Computed values

Task: estimate the r2SCAN result for TlTaWO6 (space group Ima2, No. 46).
Answer: energy above the convex hull 0.0 meV/atom, E_coh per atom 6.35 eV per atom, density 7.82 g/cm3 and formation enthalpy with spin-orbit coupling -2.425 eV per atom

Q: What does r2SCAN+U give for thulium orthochromite (TmCrO3) (space group Pnma, No. 62) (remark: 4f levels left out)?
A: The energy above the convex hull is 0.0 meV/atom, the density is 8.40 g/cm3 and the non-4f contribution to the total magnetic moment is 0.00 μB per formula unit.

Q: What does r2SCAN+rVV10 give for CsKNaBi (space group P-3m1)?
A: The energy above the convex hull is 9 meV/atom, the E_coh per atom is 1.87 eV per atom, the density is 3.94 g/cm3 and the formation enthalpy with spin-orbit coupling is -0.521 eV per atom.

Q: What does r2SCAN+rVV10 give for C6H5O7PSSn2 (space group P-1)?
A: The energy above the convex hull is 237 meV/atom, the E_coh per atom is 5.00 eV per atom, the density is 2.97 g/cm3 and the formation enthalpy with spin-orbit coupling is -0.844 eV per atom.

Q: What does r2SCAN give for ZnNi(CN)4 (space group P42/mcm)?
A: The energy above the convex hull is 239 meV/atom, the E_coh per atom is 5.41 eV per atom and the density is 2.13 g/cm3.

Task: estimate the r2SCAN+rVV10 result for KCeMnTe3 (space group Cmcm, No. 63).
Answer: energy above the convex hull 11 meV/atom, E_coh per atom 4.00 eV per atom, density 4.90 g/cm3 and formation enthalpy with spin-orbit coupling -1.281 eV per atom

Q: What does r2SCAN+U give for LiV(PO4)F (space group P-1)?
A: The energy above the convex hull is 0.0 meV/atom and the density is 3.27 g/cm3.

Task: estimate the r2SCAN+rVV10 result for K2PuI4Cl2 (space group C2/m).
Answer: energy above the convex hull 59 meV/atom, E_coh per atom 3.22 eV per atom, density 4.39 g/cm3 and formation enthalpy with spin-orbit coupling -1.671 eV per atom